Pt-Au-Zn compound PtAu2Zn2 (Cmmm, no. 65) by DFT-r2SCAN → unit-cell volume (Z = 2) 158.4 Å³
chalcopyrite ZnGeP2 (I-42d, no. 122) by DFT-r2SCAN → unit-cell volume (Z = 4) 318.7 Å³, volume per atom 19.92 Å³
A15 Nb3Si (Pm-3n, no. 223) by DFT (LDA) → unit-cell volume (8 atoms) 127.8 Å³
AuCuGaAl (F-43m) by HSEsol+SOC → unit-cell volume 235.3 Å³, number of formula units Z 4